Simulation summary

melt-quenched amorphous Ge0.47Se0.38Sb0.15 was studied in r2SCAN with HSE06's shift (remark: a learned potential made the glass), where its n(1550 nm) equals 4.085.

Within r2SCAN+U, NaNi2CoO6 (space group C2/m) is found to have a mean Na Bader volume of 9.3 Å³, a mean Ni Bader volume of 6.6 Å³, a mean Co Bader volume of 7.2 Å³ and a mean O Bader volume of 13.3 Å³.

A Zn(As) center (site 2 of 3) in La2AgCu3As4 (space group C222) (site fraction 1/12) was studied in MACE-MPA-0 (machine-learned potential), where its ΔE_sub equals 0.26 eV.

Y3Pd2Si4 (space group C2/m) was studied in r²SCAN, where its B0 equals 108 GPa.

Within r2SCAN+rVV10, LaSe2 (space group P4/nmm) is found to have a La 5d PDOS at EF (states/eV/La atom) of 0.031, a La 4f PDOS at EF (states/eV/La atom) of 0.024 and a Se 4p PDOS at EF (states/eV/Se atom) of 0.19.

Rh7Pd (space group Fm-3m) was studied in r²SCAN, where its calculated density equals 12.38 g/cm3, its formation energy with respect to competing phases equals 55 meV per atom, its atomisation energy per atom equals 5.22 eV/atom and its DOS at EF equals 1.48 per eV per atom.

YMn2AlO2(BO3)2 (space group Pc) was studied in r2SCAN+U, where its number of electrons in occupied 2p states per B atom equals 1.0, its VBM-referenced center of mass of the occupied B 2p partial DOS equals -6.09 eV, its number of electrons in occupied 2p states per O atom equals 5.1 and its VBM-referenced center of mass of the occupied O 2p partial DOS equals -4.23 eV.

Y6P2Te3Se (space group C2/m) was studied in r2SCAN+rVV10, where its number of electrons in occupied 4d states per Y atom equals 2.1, its number of electrons in occupied 3p states per P atom equals 3.9, its centroid of the occupied P 3p PDOS (EF = 0) equals -3.54 eV, its number of electrons in occupied 5s states per Te atom equals 1.6, its centroid of the occupied Te 5s PDOS (EF = 0) equals -12.50 eV and its number of electrons in occupied 5p states per Te atom equals 4.6.